DFT results

VTcSe4 (Cm); r²SCAN+rVV10; reflectance dip wavelength 630 nm; reflectivity at the dip wavelength 36 %
SrCa5Au6 (Cmmm); DFT-r2SCAN; reflectance dip wavelength 510 nm; reflectivity at the dip wavelength 30 %
BaSrAgAu (Amm2); DFT-r2SCAN; reflectance dip wavelength 480 nm; reflectivity at the dip wavelength 45 %
La2NS (R-3m); DFT-r2SCAN; reflectance dip wavelength 610 nm; reflectivity at the dip wavelength 5 %
Y3InTe2 (Immm); r²SCAN+rVV10; reflectance dip wavelength 410 nm; reflectivity at the dip wavelength 32 %
V4Mo3Ru (Pmmm); DFT-r2SCAN; reflectance dip wavelength 460 nm; reflectivity at the dip wavelength 57 %
Ti6O2N (Pnnm); DFT-r2SCAN; reflectance dip wavelength 390 nm; reflectivity at the dip wavelength 47 %
Y4Ir2In5 (P2/m); DFT-r2SCAN; reflectance dip wavelength 430 nm; reflectivity at the dip wavelength 45 %
LaNiRhGe2 (P4/nmm); DFT-r2SCAN; reflectance dip wavelength 660 nm; reflectivity at the dip wavelength 47 %
Li3AmP2 (P-3m1); DFT-r2SCAN; reflectance dip wavelength 520 nm; reflectivity at the dip wavelength 22 %
Sr2CaSi6 (P6/mmm); DFT-r2SCAN; reflectance dip wavelength 480 nm; reflectivity at the dip wavelength 20 %
Ba2Rh2In (C2/c); DFT-r2SCAN; reflectance dip wavelength 560 nm; reflectivity at the dip wavelength 49 %
La3Pd3Au2 (P-62m); DFT-r2SCAN; reflectance dip wavelength 560 nm; reflectivity at the dip wavelength 38 %
Ti3AgC (Cmcm); DFT-r2SCAN; reflectance dip wavelength 400 nm; reflectivity at the dip wavelength 40 %
ordered SrNiAs0.5P0.5 (P-6m2); DFT-r2SCAN; reflectance dip wavelength 610 nm; reflectivity at the dip wavelength 46 %
Nb4GaC2As (P-6m2); DFT-r2SCAN; reflectance dip wavelength 630 nm; reflectivity at the dip wavelength 49 %
Sc6Ru5Pd (Immm); DFT-r2SCAN; reflectance dip wavelength 460 nm; reflectivity at the dip wavelength 38 %
HfTiCSb (P6_3mc); DFT-r2SCAN; reflectance dip wavelength 440 nm; reflectivity at the dip wavelength 39 %
Ti4GaGeN2 (P-6m2); DFT-r2SCAN; reflectance dip wavelength 700 nm; reflectivity at the dip wavelength 50 %
Ag2Zn3 (C2/m); DFT-r2SCAN; reflectance dip wavelength 460 nm; reflectivity at the dip wavelength 66 %
Ag2In (Cmcm); DFT-r2SCAN; reflectance dip wavelength 610 nm; reflectivity at the dip wavelength 62 %
LaY2Pt4 (Immm); DFT-r2SCAN; reflectance dip wavelength 690 nm; reflectivity at the dip wavelength 40 %
Rh2NbGa (I4/mmm); DFT-r2SCAN; reflectance dip wavelength 740 nm; reflectivity at the dip wavelength 52 %
LaZn (Pmma); DFT-r2SCAN; reflectance dip wavelength 570 nm; reflectivity at the dip wavelength 59 %
La2HfPt4Si3 (P-4m2); DFT-r2SCAN; reflectance dip wavelength 530 nm; reflectivity at the dip wavelength 38 %